C13H15CuN3O6S [P-1, No. 2] by r2SCAN+rVV10 → volume of the conventional unit cell (78 atoms) 708.2 Å³, volume per atom 9.080 Å³
rhodochrosite (MnCO3) [R-3c, No. 167] by r2SCAN+rVV10 → unit-cell volume (hexagonal axes, Z = 6) 303.3 Å³
MoTiGe4 [F222, No. 22] by vdW-DF3-opt1 → conventional cell volume (24 atoms) 368.7 Å³, volume per atom 15.36 Å³
WCu2S7 [Cm, No. 8] by r2SCAN+D4 → unit cell volume 929.2 Å³, number of atoms in the cell 40, volume per atom 23.23 Å³
K3CsGe9 [I4mm, No. 107] by r2SCANh → cell volume 834.9 Å³, number of formula units Z 2, volume per atom 32.11 Å³
SbAs3O6 [P4332] by HSE06 hybrid DFT → volume of the unit cell 1538 Å³, number of atoms in the cell 80
MgCa4Sr [P4/mmm, No. 123] by HSE06 hybrid DFT → cell volume 252.0 Å³, number of formula units Z 1
V2In2Te5 [P3m1, No. 156] by r2SCAN+rVV10 → cell volume 260.9 Å³, number of formula units Z 1
RuTiSc [P-62m, No. 189] by r2SCAN meta-GGA → unit-cell volume (Z = 3) 159.8 Å³
Cr2Te2Cl [Pnma, No. 62] by r2SCAN+rVV10 → conventional cell volume (20 atoms) 473.8 Å³, volume per atom 23.69 Å³
Mg2OS [Pmmn, No. 59] by DFT-LDA → cell volume V 106.7 Å³, number of formula units Z 2
TiZrSr2O6 [Pmm2, No. 25] by DFT (PBEsol) → volume of the unit cell 129.4 Å³, number of formula units Z 1
Ag2Hf3 [I4/mmm, No. 139] by r2SCAN meta-GGA → unit cell volume (Z = 2) 199.2 Å³
Ge5Si [P3m1, No. 156] by GFN1-xTB (tight binding) → conventional cell volume 143.7 Å³, number of atoms in the cell 6
KLaSi [Pmmn] by r2SCAN meta-GGA → volume of the conventional unit cell (Z = 24) 3039 Å³
Al2GaBSb4 [Pmm2, No. 25] by DFT (PBEsol) → volume of the unit cell 207.2 Å³, number of formula units Z 1